Computed values

We ran r2SCAN+rVV10 shifted to the HSE06 gap on Rb3Ca2Cl7 in I4/mmm and found that its optical absorption edge at 1 μm⁻¹ (direct transitions only) is 6.53 eV, its calculated optical absorption onset relative to E_g is 0.21 eV, its optical absorption edge at 10 μm⁻¹ (direct transitions only) is 7.31 eV, its α_direct at λ = 589 nm is 0.00 per μm and its limiting efficiency of a 0.5-micrometre-thick solar cell based on the direct absorption spectrum is 0.0 %.
When the (010) surface plane of orthorhombic Ti₂CuGe₄ in Cmcm, #63 is calculated with r2SCAN, the work function φ is 4.26 eV.
When ZrVGe2 in P-3m1 is calculated with r2SCAN, the net spin moment is 0.00 μB per atom.
We ran r2SCAN+rVV10 on tetragonal RbScSe₄ in P4/nbm, #125 and found that its Se–Se nearest-neighbor distance is 2.40 angstrom, its nearest-neighbour Sc–Se distance is 2.85 angstrom and its nearest-neighbour Rb–Se distance is 3.49 angstrom.
When monoclinic Ti₄W in P2₁/m, #11 is calculated with r2SCAN, the E_form is 0.06 eV/atom.
We ran r2SCAN on La4RhIn12 in Im-3m and found that its number of electrons in occupied 5d states per La atom is 2.4, its band center ε_5d − E_F of occupied La states is -2.07 eV, its number of electrons in occupied 4f states per La atom is 0.1, its band center ε_4f − E_F of occupied La states is -1.19 eV, its number of electrons in occupied 4d states per Rh atom is 8.5 and its band center ε_4d − E_F of occupied Rh states is -2.23 eV.
We ran r2SCAN+rVV10 on triclinic C₁₂H₁₉N₃O₂ in P1̄, #2 and found that its m*_DOS (electrons) is 6.5 mₑ, its effective density of states in the conduction band at 300 K is 4.1e+20 cm^-3, its ΔE to next CB is 0.04 eV, its effective mass of holes is 5.1 mₑ, its m*_DOS,h is 7.3 mₑ and its effective density of states in the valence band at 300 K is 4.9e+20 cm^-3.
We ran r2SCAN on rhombohedral AcCmN₂ in R3̄m, #166 and found that its M_tot is 7 μB per formula unit, its magnetic polarization J is 1.11 T and its spin polarization ratio at the Fermi level is 99 %.